orthorhombic Li4V(BO3)2 (Pnnm); r2SCAN+U; energy above hull (E_hull): 26 meV atom⁻¹; mass density: 2.77 g/cm3
TiRh3 (Pm-3m); r²SCAN; TCR at 300 K: 0.37 % per K; volume resistivity at 77 K: 1.6 μΩ cm; 8 nm wire resistivity at 300 K along the best of three axes: 21 μΩ cm; current-weighted electron mean free path at 300 K: 7.1 nm; transport relaxation time τtr (Drude model, 300 K): 11 fs; κel at 300 K from the Wiedemann–Franz relation: 61 W/m-K
trigonal NaInSnF6 (P312); HISS; bulk elastic modulus: 21 GPa
bixbyite yttrium oxide, interstitial Ti diffusion, q=+2, unpaired electrons: 2; HSE (remark: this method missed its lab check); ΔEm for three-dimensional migration: 2.07 eV